compound, symmetry, theory, remark, result
monoclinic C4H9P7, P21/m, r2SCAN+D3(BJ), -, unit-cell volume (Z = 2) 552.3 Å³
orthorhombic PdPo2Rb2, Immm, hybrid DFT (HSE06), -, unit-cell volume (10 atoms) 383.1 Å³
tetragonal B2MgMn2, I4/mmm, DFT (LDA), -, unit-cell volume (10 atoms) 95.77 Å³
cubic CdMg3S4, P-43m, DFT (r2SCAN), -, unit-cell volume 186.6 Å³; number of formula units Z 1
hexagonal GeSi, P-6m2, Tersoff (force field), -, unit-cell volume 255.3 Å³; number of formula units Z 6; volume per atom 21.28 Å³
AlH3, R-3c, DFT-PBEsol, -, "unit-cell volume (hexagonal axes, 24 atoms) 191.4 Å³; volume per atom 7.975 Å³"
WC-type MoN, P-6m2, DFT-PBEsol, -, unit-cell volume (Z = 1) 19.83 Å³
Li3La, Fm-3m, PET-OMat-S (machine-learned potential), -, unit-cell volume 413.5 Å³; number of atoms in the cell 16
rhombohedral aluminum chloride (AlCl3), R-3, rVV10, -, unit-cell volume (hexagonal axes) 536.4 Å³; number of formula units Z 6; volume per atom 22.35 Å³
tetragonal AgI4In, I-4, DFT (r2SCAN), -, unit-cell volume 518.3 Å³; number of atoms in the cell 12
cubic InMo, Pm-3m, DFT-PBE, -, unit-cell volume (2 atoms) 36.39 Å³
K2CdZnP2, Pmma, r2SCAN+rVV10, -, unit-cell volume 305.9 Å³; number of formula units Z 2
tetragonal AgHg2InS4, I-42m, hybrid DFT (HSE06), -, unit-cell volume (16 atoms) 406.7 Å³; volume per atom 25.42 Å³
hexagonal nickel monosilicide (NiSi), P63/mmc, DFT-PBEsol, -, unit-cell volume (Z = 2) 59.80 Å³
cubic H6IrK2Na, Fm-3m, OFR2, -, unit-cell volume 502.1 Å³; number of formula units Z 4; volume per atom 12.55 Å³
tetragonal ordered Nb0.5Ta0.5C, P4mm, BEEF-vdW, -, unit-cell volume (12 atoms) 135.1 Å³; volume per atom 11.25 Å³
monoclinic In3Se2, C2/m, DFT-PBEsol, -, unit-cell volume 259.5 Å³; number of formula units Z 2
hexagonal CoFe, P-6m2, MEAM (force field), -, unit-cell volume 22.86 Å³; number of formula units Z 1
hexagonal Sn2W, P6222, SevenNet-0 (machine-learned potential), -, unit-cell volume (Z = 3) 179.9 Å³; volume per atom 19.99 Å³
orthorhombic titanium orthosilicate (TiSiO4), Cmmm, DFT-PBEsol, -, unit-cell volume 109.3 Å³; number of atoms in the cell 12
monoclinic Cu2Se4TiTl2, C2/m, DFT-PBEsol, -, unit-cell volume (18 atoms) 385.2 Å³
rhombohedral AuGaSSe, R3m, PBE+D3(BJ), -, unit-cell volume (hexagonal axes) 280.7 Å³; number of atoms in the cell 12
rhombohedral N2ScTi, R-3m, hybrid DFT (HSE06), -, "unit-cell volume (hexagonal axes, 12 atoms) 121.9 Å³"
orthorhombic NiRu11, Pmm2, SevenNet-l3i5 (machine-learned potential), -, unit-cell volume 165.5 Å³; number of atoms in the cell 12
cubic AgNdNi4, F-43m, DFT-PBEsol, doubtful, unit-cell volume (24 atoms) 330.8 Å³; volume per atom 13.78 Å³
LiAc4AuO8, Cmmm, DFT (r2SCAN), -, unit-cell volume (Z = 2) 454.7 Å³
B2 cobalt aluminide, Pm-3m, DFT (r2SCAN), -, unit-cell volume (Z = 1) 22.51 Å³; volume per atom 11.25 Å³
SbNSe, P21/c, sX-LDA, doubtful: the cell isn't fully relaxed, unit-cell volume 358.2 Å³; number of formula units Z 4
tetragonal AgI2Tl, P4/mmm, MACE-MPA-0 (machine-learned potential), -, unit-cell volume (4 atoms) 132.7 Å³
RbAlTe2, C2/c, mBEEF, doubtful: it relaxed to a cell whose proportions differ from the given one's by over 8%, unit-cell volume (Z = 4) 661.9 Å³
tetragonal Ag2AuZn, I4/mmm, PET-OMAD-S (machine-learned potential), -, unit-cell volume (Z = 2) 127.8 Å³
YNiGe, Pnma, DFT (r2SCAN), -, unit-cell volume 211.6 Å³; number of atoms in the cell 12